Simulation summary

| formula | symmetry | case | functional | result |
|---|---|---|---|---|
| Al2YSi2 (10-11) surface | No. 164 | Al-terminated, with Si beneath | r²SCAN | work function Φ 3.5 eV |
| Al3AsSe3 | No. 8 | calculated at 600 K | r2SCAN+rVV10 | force from third-order IFCs as % of that from second-order IFCs at classical thermal displacements 24; four-phonon percentage of the total scattering rate of heat-carrying phonons 21; tunnelling contribution as a percentage of thermal conductivity 2 |
| Cu6AgAu5 | Cmmm | - | r²SCAN | R(450 nm) 53 %; R(550 nm) 64 %; R(633 nm) 74 %; R(650 nm) 77 % |
| InAlS2Se | Cmc21 | +3% biaxial strain in the (010) plane, other dimensions held | HSE06+D3 | calculated minimum direct band gap 2.513 eV; energy relative to the unstrained structure 16.74 meV per atom; average of the two in-plane principal stresses (tension taken as positive) 3.605 GPa |